DFT results

* tetragonal NiAu3 (#123): PBEsol+DMFT linear specific heat coefficient γ 7.476 mJ/(mol K²)
* Nd2NiB10 (Pbam): r²SCAN energy above the convex hull 0.0 meV/atom, D(E_F) 0.16 per eV per atom, bare electronic specific heat coefficient γ 4.9 mJ/(mol K²), density 5.73 g/cc
* cubic TiOsIrIn (#216): r²SCAN lowest zone-centre optic mode frequency (negative when imaginary) 165.7 cm-1, average linear thermal expansion coefficient at room temperature 6.872 ×10⁻⁶ K⁻¹, Grüneisen parameter at room temperature 1.969, isobaric heat capacity C_p at room temperature 95.16 J/(mol K), entropy S at T = 298.15 K 130.24 J/(mol K)
* YMg2 (Fd-3m): r²SCAN energy above the convex hull 0.0 meV/atom, cohesive energy of the solid 2.62 eV/atom, D(E_F) 0.96 per eV per atom, bare electronic specific heat coefficient γ 6.78 mJ/(mol K²), density 2.92 g/cc
* orthorhombic CoTeI (#59), atomically thin sheet, thickness of 2 layers: PBEsol+DMFT linear specific heat coefficient γ 3.414 mJ/(mol K²)
* orthorhombic WFeRuIr (#47): r²SCAN energy above the convex hull 142 meV/atom, cohesive energy of the solid 6.58 eV/atom, D(E_F) 0.60 per eV per atom, bare electronic specific heat coefficient γ 5.68 mJ/(mol K²), density 16 g/cc, formation enthalpy with spin-orbit coupling -0.063 eV/atom
* ScRhIn2 (Cmcm): r²SCAN energy above the convex hull 44 meV/atom, cohesive energy of the solid 4.20 eV/atom, D(E_F) 0.49 per eV per atom, bare electronic specific heat coefficient γ 4.64 mJ/(mol K²), density 7.76 g/cc
* Ti2Cu3 (I4/mmm): PBEsol+DMFT linear specific heat coefficient γ 18.810 mJ/(mol K²)
* trigonal BiCrOsO6 (#163): r2SCAN+U energy above the convex hull 24 meV/atom, D(E_F) 0.29 per eV per atom, bare electronic specific heat coefficient γ 6.21 mJ/(mol K²), density 8.11 g/cc, formation enthalpy with spin-orbit coupling -1.531 eV/atom
* AgGaTeSe (I212121), element: Ag: r2SCAN, harmonic, at constant volume molar heat capacity at constant volume at 298 K (harmonic, r²SCAN) 96.0 J/(mol K)
* tetragonal La5Cu5O13 (#83): r²SCAN energy above the convex hull 18 meV/atom, cohesive energy of the solid 5.67 eV/atom, D(E_F) 0.11 per eV per atom, bare electronic specific heat coefficient γ 6.0 mJ/(mol K²), density 7.24 g/cc
* hexagonal ditungsten nitride (W2N) (#194): r²SCAN V(300 K) 12.19 Å³ per atom, theoretical density at a temperature of 300 K 17.33 g/cc, static bulk modulus 372 GPa, K(T = 0 K) 367 GPa, K(T = 300 K) 364 GPa, Cp at room temperature 63.9 J/(mol K) [experimental value: W2N (cubic, Fm-3m): density = 17.8 g/cm³ (298 K)]
* tetragonal Ti3Co4Sn (#123): r²SCAN energy above the convex hull 16 meV/atom, cohesive energy of the solid 4.91 eV/atom, D(E_F) 0.39 per eV per atom, bare electronic specific heat coefficient γ 7.44 mJ/(mol K²), density 7.55 g/cc, formation enthalpy with spin-orbit coupling -0.379 eV/atom
* tetragonal YPt6Al (#123): r²SCAN energy above the convex hull 19 meV/atom, cohesive energy of the solid 6.10 eV/atom, D(E_F) 0.68 per eV per atom, bare electronic specific heat coefficient γ 12.80 mJ/(mol K²), density 16.71 g/cc, formation enthalpy with spin-orbit coupling -0.840 eV/atom
* triclinic NiInZrS3 (#2): r²SCAN energy above the convex hull 80 meV/atom, cohesive energy of the solid 4.69 eV/atom, D(E_F) 0.20 per eV per atom, bare electronic specific heat coefficient γ 2.82 mJ/(mol K²), density 4.80 g/cc
* Sc3MgRu2 (P4/mmm): r2SCAN, quasi-harmonic to first order, at constant pressure, with the electrons' part, if any r2SCAN isobaric heat capacity at room temperature 143.4 J/(mol K)
* hexagonal Gd6NiTe2 (#189): r2SCAN+rVV10 lattice vibrational entropy at 50 K 72.9 J/(mol K), lattice vibrational entropy at 100 K 184.5 J/(mol K), lattice vibrational entropy at 200 K 327.6 J/(mol K), lattice vibrational entropy at 298 K 414.0 J/(mol K), lattice vibrational entropy at 600 K 569.7 J/(mol K), lattice vibrational entropy at 1000 K 684.0 J/(mol K)
* ZnTe (Cmcm): r2SCAN+rVV10 energy above the convex hull 271 meV/atom, cohesive energy of the solid 2.36 eV/atom, D(E_F) 0.26 per eV per atom, bare electronic specific heat coefficient γ 1.24 mJ/(mol K²), density 6.60 g/cc, formation enthalpy with spin-orbit coupling -0.257 eV/atom [experimental value: ZnTe (F-43m): cohesive energy = 109 kcal/mol, density = 5.636 g/cm³ (300 K), formation enthalpy = -0.609 eV/atom (298 K)]
* hexagonal La3RhIr2Sn3 (#189): r²SCAN energy above the convex hull 1 meV/atom, cohesive energy of the solid 5.49 eV/atom, D(E_F) 0.76 per eV per atom, bare electronic specific heat coefficient γ 16.20 mJ/(mol K²), density 10.09 g/cc, formation enthalpy with spin-orbit coupling -0.889 eV/atom
* Li2Pd3Ge (P-3m1): r²SCAN energy above the convex hull 0.0 meV/atom, cohesive energy of the solid 3.79 eV/atom, D(E_F) 0.54 per eV per atom, bare electronic specific heat coefficient γ 7.56 mJ/(mol K²), density 8.39 g/cc
* orthorhombic La4P3Se (#65): r2SCAN+rVV10 energy above the convex hull 0.0 meV/atom, cohesive energy of the solid 5.78 eV/atom, D(E_F) 0.25 per eV per atom, bare electronic specific heat coefficient γ 4.64 mJ/(mol K²), density 5.45 g/cc
* hexagonal Pd6Al2P (#189): r²SCAN energy above the convex hull 6 meV/atom, cohesive energy of the solid 4.64 eV/atom, D(E_F) 0.32 per eV per atom, bare electronic specific heat coefficient γ 6.75 mJ/(mol K²), density 9.27 g/cc
* hexagonal Sc2Ga (#194): r²SCAN energy above the convex hull 0.0 meV/atom, cohesive energy of the solid 4.17 eV/atom, D(E_F) 0.82 per eV per atom, bare electronic specific heat coefficient γ 5.76 mJ/(mol K²), density 4.35 g/cc
* tetragonal URh2B2C (#139): r²SCAN energy above the convex hull 0.0 meV/atom, cohesive energy of the solid 6.62 eV/atom, D(E_F) 0.27 per eV per atom, bare electronic specific heat coefficient γ 3.84 mJ/(mol K²), density 10.73 g/cc, formation enthalpy with spin-orbit coupling -0.567 eV/atom
* tetragonal CdIn2SiAs4 (#121): r2SCAN, harmonic upper-to-lower edge frequency ratio of the lowest phonon band gap (r2SCAN, 1 if no gap) 1.53, zero-point energy E_ZP from r2SCAN phonons 31.6 meV/atom, vibrational entropy S_vib at 298 K (r2SCAN) 286.4 J/(mol K)
* tetragonal TiZrTa2Si2 (#107): PBEsol+DMFT linear specific heat coefficient γ 7.458 mJ/(mol K²)
* PdSn3:Al (7 Al_Sn per 24 Sn sites): r²SCAN (remark: it fails the test of stability) volume change relative to the constituent elements -2.46 %, ΔH_f -0.340 eV/atom, E(compound) − E(competing phases) 0.10 eV/atom
* TiFe2Al (P4/mmm): PBEsol+DMFT linear specific heat coefficient γ 16.444 mJ/(mol K²)
* CsRhNp2S4 (Cmcm): r²SCAN energy above the convex hull 78 meV/atom, cohesive energy of the solid 4.99 eV/atom, D(E_F) 0.44 per eV per atom, bare electronic specific heat coefficient γ 8.32 mJ/(mol K²), density 6.95 g/cc, formation enthalpy with spin-orbit coupling -1.618 eV/atom
* cubic LaCo3Cr4O12 (#204): r2SCAN+U lattice vibrational entropy at 50 K 10 J/(mol K), lattice vibrational entropy at 100 K 54 J/(mol K), lattice vibrational entropy at 200 K 186 J/(mol K), lattice vibrational entropy at 298 K 314 J/(mol K), lattice vibrational entropy at 600 K 608 J/(mol K), lattice vibrational entropy at 1000 K 850 J/(mol K)
* trigonal Ga3As2Sb (#156): PBEsol entropy S at T = 298.15 K 211.86 J/(mol K)
* tetragonal MoCo4Cu (#97): PBEsol+DMFT linear specific heat coefficient γ 51.828 mJ/(mol K²)